Q: What does r2SCAN give for La₃Au₂Ga₂ [C2/m]?
A: The average Au-site bond length (3 nearest neighbors) is 2.789 Å.